Ge3 O25 P6 Si2 (No. 163) was studied in r²SCAN shifted to the HSE06 gap, where its direct optical absorption onset E_onset at 1 μm⁻¹ equals 7.31 eV, its theoretical absorption onset relative to the band gap equals 0.69 eV, its direct optical absorption onset E_onset at 10 μm⁻¹ equals 7.85 eV, its α at 589 nm (direct transitions only) equals 0.00 per μm and its limiting efficiency of a 0.5-micrometre-thick solar cell based on the direct absorption spectrum equals 0.0 %.
Within r2SCAN, the (1 1 0) face of AuCu3-type ThIn3 (terminated by ThIn over 2 In) is found to have an E_vac − E_F of 3.40 eV.
B2 Mg3 Mn1 O8 (No. 12) was studied in r²SCAN+U, where its distance to the convex hull equals 0.0 meV atom⁻¹ and its D_calc equals 3.52 g/cm^3.
Within r²SCAN+U, TlHg2UF6 (Fm-3m) is found to have a conduction-band density-of-states effective mass of 38 m_e, a CB effective density of states at 300 K of 5.9e+21 cm⁻³, an energy of the next same-spin conduction band above the lowest conduction band of 0.00 eV, an opposite-spin CB edge relative to the overall CB minimum of 0.07 eV, an effective mass of holes of 6.3 m_e and a m_dh* of 5.6 m_e.
Ge3 Sc5 (No. 140) was studied in r2SCAN, where its average atomic basin volume of scandium from Bader analysis equals 13.3 Å³ and its average atomic basin volume of germanium from Bader analysis equals 30.8 Å³.
Y2Mo3O12 (yttrium molybdate) (No. 2) was studied in r2SCAN, where its D_calc equals 4.76 g/cm^3, its decomposition energy (negative if stable) equals 8 meV atom⁻¹ and its cohesive energy equals 6.21 eV/atom. Experimentally, Y2Mo3O12 (tetragonal, P-421m) has a density of 4.79 g/cm³.
Within r²SCAN (on a learned potential's structures, which DFT didn't relax again where its forces were small, with any size correction from that potential's own relaxations), Ac1 Al2 O6 Pr1 (No. 225) (ion: H, by: interstitial, directions: 3) is found to have an activation barrier for interstitial hydrogen migration in three dimensions of 0.3 eV.
KTaSiO5 (C2/c) was studied in r²SCAN shifted to the HSE06 gap, where its direct optical absorption onset E_onset at 1 μm⁻¹ equals 5.28 eV, its theoretical absorption onset relative to the band gap equals 0.17 eV, its direct optical absorption onset E_onset at 10 μm⁻¹ equals 5.65 eV, its α at 589 nm (direct transitions only) equals 0.00 per μm and its limiting efficiency of a 0.5-micrometre-thick solar cell based on the direct absorption spectrum equals 0.0 %.
Within r2SCAN, Cu1 Sc1 Zn2 (No. 63) is found to have a Sc 3d PDOS per atom integrated over occupied states of 2.1, an occupied Sc 3d band centre relative to E_F of -1.89 eV, a Cu 3d PDOS per atom integrated over occupied states of 9.7, an occupied Cu 3d band centre relative to E_F of -3.52 eV, a Zn 3d PDOS per atom integrated over occupied states of 10 and an occupied Zn 3d band centre relative to E_F of -7.41 eV.
Within r²SCAN+rVV10, ScTeCl (Pmmn) is found to have a distance to the convex hull of 42 meV atom⁻¹, a cohesive energy of 4.55 eV/atom, a D_calc of 4.03 g/cm^3 and a formation energy with SOC of -1.869 eV/atom.
Within r2SCAN, CeYAsO2 (I4mm) is found to have a distance to the convex hull of 55 meV atom⁻¹, a cohesive energy of 6.31 eV/atom and a D_calc of 6.26 g/cm^3.
Within HSE06+SOC, electrons in Nb2 Ni1 S4 Se2 (No. 12) is found to have a maximum PF/τ at 300 K of 0.17 ×10¹⁰ W/(m K² s), a maximum PF/τ at 600 K of 0.24 ×10¹⁰ W/(m K² s) and a maximum PF/τ at 900 K of 0.44 ×10¹⁰ W/(m K² s).
half-Heusler HfPtPb (F-43m) was studied in DD-RSH-CAM, where its theoretical lowest direct bandgap equals 1.587 eV.
As1 Cu1 O2 (No. 5) was studied in r2SCAN (remark: signs depend on the cell's orientation), where its r32^el equals 0.21 pm/V, its r12^el equals 0.81 pm/V, its r63^el equals -0.40 pm/V, its r61^el equals 0.95 pm/V, its r43^el equals 0.24 pm/V and its r41^el equals -0.42 pm/V.
Ba3 F1 Sb2 (No. 63) was studied in r²SCAN+rVV10, where its volume per atom equals 34.4 Å³/atom.
double perovskite Sr2CeIrO6 was studied in r2SCAN, where its elastic stiffness C46 equals 2.3 GPa.
Within r2SCAN, Mn1 Te2 Tl2 (No. 72) is found to have a magnetic ordering temperature in the mean-field approximation of 473 K, a Weiss constant θ of -595 K, a magnon bandwidth W of 49 meV and a fastest spin-wave speed of 25 km s⁻¹.
Ge diffusion via vacancies in C54 titanium digermanide (path: the easiest that leads in all three directions) was studied in r²SCAN on a learned potential's paths, where its activation energy for migration in all three dimensions equals 0.47 eV.
Nb6 Ti1 Zr2 (No. 69) (at 3 GPa) was studied in PET-MAD-S 1.6 (machine-learned potential), where its volume per atom equals 18.7 Å³/atom.
Within r²SCAN+U, Cr3(PO4)2 (chromium(II) orthophosphate) (No. 14) is found to have an electric field gradient V_zz at P of -2.92 ×10²¹ V/m² and a η_Q(P) of 0.14.
A neutral Sb vacancy (V_{Sb}) in Al1 O6 Sb1 Sr2 (No. 225) (40-atom cell) was studied in B3LYP (remark: doubtful), where its cell spin magnetic moment equals 5 μB.
Within r²SCAN+rVV10, amorphous Hf84Zr16 oxide (remark: a learned potential made the glass; this method failed its lab check; its conductivities tend to be low) is found to have a κ_AF(300 K) of 0.877 W m-1 K-1 and a thermal diffusivity D at T = 300 K of 0.344 mm²/s.
As1 La8 Sb3 Te4 (No. 166) was studied in r²SCAN+rVV10, where its closest La–As contact distance equals 3.10 Å, its closest La–Sb contact distance equals 3.19 Å and its closest La–Te contact distance equals 3.26 Å.
Within r2SCAN, In1 Mg2 Pd4 Sn1 (No. 166) is found to have a CIE 1976 lightness of 77, a CIELAB red-green coordinate a* of 17, a b* of 35 and a chroma C* of 39.